{"formula": "Ba4Al5", "sg": "P6_3/mmc", "xc": "r2SCAN", "electronic contribution to the heat capacity [J/(mol K)]": 2.7}
{"formula": "MnP-type PdSi", "sg": "Pnma", "xc": "r2SCAN", "electronic contribution to the heat capacity [J/(mol K)]": 0.4}
{"formula": "SrPd2Si2", "sg": "I4/mmm", "xc": "r2SCAN", "electronic contribution to the heat capacity [J/(mol K)]": 2.0}
{"formula": "SrAg2Si2", "sg": "I4/mmm", "xc": "r2SCAN", "electronic contribution to the heat capacity [J/(mol K)]": 1.0}